DFT results

| compound | symmetry | system | theory | theoretical minimum direct band gap [eV] |
|---|---|---|---|---|
| Ba2SnPbO6 | C2/m | -2% uniaxial strain along [100] | TPSS | 0.652 |